| formula | space group | functional | result |
|---|---|---|---|
| W₂MoAl₇Co | Cm | GGA-PBEsol | cell volume (22 atoms) 316.3 Å³; volume per atom 14.38 Å³ |
| Ca₆Sc₂O | Fm3̄m | PET-OMat-S (machine-learned potential) | unit-cell volume 1113 Å³; number of atoms in the cell 36 |
| RbAg5 | P6/mmm | r²SCAN+SOC | unit-cell volume (6 atoms) 134.8 Å³ |
| Sr2RuAlSe6 | Fm-3m | GGA-PBEsol | unit-cell volume 955.5 Å³; number of atoms in the cell 40 |
| YMn₂GaZr₂N₆ | Cm | r2SCAN meta-GGA | conventional cell volume (Z = 2) 308.2 Å³ |
| W₃Ti | Fm3̄m | HISS | cell volume V 250.1 Å³; number of atoms in the cell 16 |
| Cs₂AgCuCl₄ | Fddd | r²SCAN+rVV10 | cell volume 1907 Å³; number of formula units Z 8; volume per atom 29.79 Å³ |
| Ho₃Ni₆Al₂ | Im3̄m | GGA-PBE | volume of the unit cell 697.8 Å³; number of formula units Z 4 |
| BiBO₃ (bismuth orthoborate) | P2₁/c | r²SCAN+rVV10 | cell volume V (20 atoms) 257.2 Å³ |
| chalcopyrite AISe | I4̄2d | r²SCAN+rVV10 | unit cell volume (16 atoms) 441.6 Å³ |
| Ni₃RhAs₈ | P2/m | r2SCAN meta-GGA | unit cell volume 199.7 Å³; number of formula units Z 1; volume per atom 16.64 Å³ |
| L12 TaRh₃ | Pm3̄m | r2SCAN meta-GGA | conventional cell volume (Z = 1) 57.68 Å³ |